DFT results

At the rMS-RPBEl level, Re₄Fe₂PtNi₃ (P4mm) (remark: another spin order may be lower) shows a net magnetic moment of 4.40 μB per formula unit.
According to PBE, CoFeF4 (Cmmm) (remark: another spin order may be lower) has a net magnetic moment of 1.33 μB per formula unit.
According to r2SCAN, Lu₁₄Si₁₄O₄₇ (P1) has a net magnetic moment of 0.00 μB per formula unit.
At the vdW-DF2 level, KVS2 (R3m) (remark: another spin order may be lower) shows a net magnetic moment of 2.0 μB per formula unit.
At the r2SCAN level, Lu₃C₄ (P4/mmm) shows a net magnetic moment of 0.00 μB per formula unit.
According to PBEsol, VNbO₄ (Pmma) (remark: another spin order may be lower) has a net magnetic moment of 1.96 μB per formula unit.
At the SCAN level, MnCu₅P (P4/mmm) (remark: another spin order may be lower) shows a net magnetic moment of 4.59 μB per formula unit.
According to HSE06, UCuGa (P-62m) (remark: doubtful: it relaxed to a cell whose proportions differ from the given one's by over 8%; another spin order may be lower) has a net magnetic moment of 3.03 μB per formula unit.
At the PBEsol level, CsNiRhCl₆ (P3̄1m) (remark: another spin order may be lower) shows a net magnetic moment of 1.74 μB per formula unit.
At the r2SCAN level, Sr₉Sn₃N₂ (P3̄m1) shows a net magnetic moment of 0.83 μB per formula unit.
According to rev-vdW-DF2, Ca₂AsI (R3̄m) has a net magnetic moment of 0.00 μB per formula unit.
At the r2SCAN+rVV10 level, Hg₅MnSe₂Te₄ (P3m1) (remark: not the ground state) shows a net magnetic moment of 4.98 μB per formula unit.
According to AM05+U, Ba₂FeVO₆ (Pmm2) (remark: another spin order may be lower) has a net magnetic moment of 5.00 μB per formula unit.
At the r2SCAN level, Ca₃Ti₂O₇ (I4/mmm) shows a net magnetic moment of 0.00 μB per formula unit.
At the r2SCAN+rVV10 level, Ac₂Ir₂I (P6₃/mmc) shows a net magnetic moment of 0.00 μB per formula unit.
According to r2SCAN, FeRhGe (P4/nmm) has a net magnetic moment of 0.00 μB per formula unit.